First-principles data

Calculations on SnAsS [P-3m1] with HSE yield a theoretical band-gap energy of 0.00 eV.

With HSE, we obtain for Hf2O(AsO4)2 [C2/m] a high-frequency relative permittivity of 3.16, an index of refraction (n) of 1.78, a double refraction of 0.046, a sub-gap reflectivity R of 0.079 and a clamped-ion polarisability of 18.2 Å³ per formula unit.

With r2SCAN+rVV10, we obtain for the (11-23) surface of YRh2Si [P63/mmc] a surface energy of 2.18 J/m².

Calculations on Sc3PtC [Imma] with HSE yield a DOS within ~0.4 eV of EF of 0.584 states/eV per atom.

With r2SCAN+rVV10, we obtain for Na2CaOsCl8 [P2/m] a Ca quadrupolar coupling magnitude of 4.59 MHz and a max. NQR freq. (Ca) of 0.927 MHz.

Calculations on Ca3Ta2O8 [Cmce] (evaluated at temperature T = 300 K) with r²SCAN yield a frequency at 50% cumulative lattice thermal conductivity of 47 1/cm and a frequency at 90% cumulative lattice thermal conductivity of 154 1/cm.

With r2SCAN with independent particles and HSE06's gap, at 589 nm, we obtain for Mg2AuAlO4 [P2/m] a refractive-index anisotropy Δn at 589 nm (when below the direct energy gap) of 0.463 and a refractive index at 589 nm (for photon energies below the direct gap) of 2.36.

Calculations on HgPuO4 [P21/c] with r²SCAN yield a hole effective density of states (Nv) at 300 K of 2.3e+20 per cm³, a valence-band separation Ev1 − Ev2 within the VBM spin channel of 0.00 eV and an absolute energy difference between the majority- and minority-spin VBMs of 0.47 eV.

Calculations on ordered In0.5Ga0.5BAs2 [Cm] (at p = 5 GPa) with r²SCAN yield a strong-absorption onset (α = 10 μm⁻¹) of 2.416 eV, a reflectance R at λ = 589 nm of 35.22 %, a RI at 589 nm of 3.907, a 589 nm extinction coefficient of 0.211, a RI at 193 nm of 1.699 and a 193 nm extinction coefficient of 2.973.

Calculations on TlHgO [C2/m] with r2SCAN+rVV10 yield a hole effective mass at 19° from the normal to the bc plane of 0.51 m₀, a m*h,b of 0.89 m₀ and an effective hole mass along a direction tilted 19° from the c axis of 2.2 m₀.

Calculations on Y5BiTe5 [C2/m] with HSE yield a theoretical band gap with SOC of 0.00 eV.

Calculations on Zr on Y's site in amorphous Y2O3 (mean over sites) with HSE (remark: this method missed its lab check; a learned potential made the glass; only 2 of 6 sites gave a value) yield a vertical (Franck–Condon) -1 → 0 transition level above the VBM of 3.94 eV and a vertical charge transition level below the CBM, charge -1 to 0 of 1.32 eV.

Calculations on dibismuth triselenide [P-3m1] with r2SCAN+rVV10 yield a formation energy of -0.43 eV/atom. In the lab, Bi2Se3 (R-3m) shows a formation enthalpy of -33.5 kcal/mol (298 K, high-temperature calorimetry).

With r²SCAN, we obtain for Sr3GeO5 [I4cm] an energy above the hull (EAH) of 24 meV/atom, a cohesive energy of 5.38 eV/atom and a density of 5.18 g cm⁻³.

With r²SCAN, we obtain for Pt9GaAl2 [P4/mmm] a ρλ figure of merit along the worst transport axis of 13.4 ×10⁻¹⁶ Ω m².

Calculations on Be (0001) [P63/mmc] deposited on ZrN (100) [Fm-3m] with r2SCAN+rVV10 yield a work of separation of 2.33 J/m², a shortest interatomic distance across the interface of 1.78 Å and a ΔΦ (Be relative to ZrN) of 3.28 eV.

With HSE, we obtain for Nb5Bi [Cmmm] a theoretical band-gap energy of 0.00 eV.

With r2SCAN+rVV10, we obtain for HgRuF5 [C2/c] an energy above the hull (EAH) of 52 meV/atom, a cohesive energy of 3.43 eV/atom, a density of 7.07 g cm⁻³ and a ΔHf (incl. SOC) of -1.730 eV/atom.

Calculations on ordered ZrS1.2Te0.8 [P3m1] with r2SCAN+D3(BJ) yield a density of 4.948 g cm⁻³, a mean nearest-neighbour distance of 2.652 Å, an a of 3.790 Å, a length of lattice vector c of 31.27 Å and a mean first-shell distance ⟨R⟩ for the Zr site of 2.562 Å.

With r2SCAN with HSE06 band edges, we obtain for Zr in contact with Al2O3 (remark: a learned potential made the glass; doubtful) a p-type Schottky barrier height of 4.71 eV.

With r2SCAN+rVV10, we obtain for MoSi2 (001) [I4/mmm] deposited on CaPtO3 (011) [Cmcm] a shortest interatomic distance across the interface of 1.61 Å and a dipole-induced potential shift at the interface of -1.52 eV.

With r2SCAN+U, we obtain for K2CuPt2O6 [C2/m] an O 2p orbital occupancy per atom of 5.0 and an oxygen 2p band centre (filled states only, valence band top at zero) of -3.51 eV.

Calculations on SbTeAt [P3m1] with r2SCAN+rVV10 yield a mean Bader atomic volume of antimony of 26.0 Å³, a mean Bader atomic volume of tellurium of 40.7 Å³ and a mean Bader atomic volume of astatine of 45.5 Å³.

With r²SCAN, we obtain for ZnBeSe2 [Pmc21] a low-frequency dielectric constant of 8.5.